Calculated properties

When WI2Cl4 (P-1) is calculated with HSEsol, the theoretical energy band gap is 0.72 eV.
Measurements on Bi2O3 (phase not stated) find a band gap of 2.8 eV (n-type electrode). When HP-Bi2O3 (P31c, #159) is calculated with HSE06, the theoretical energy band gap is 2.60 eV.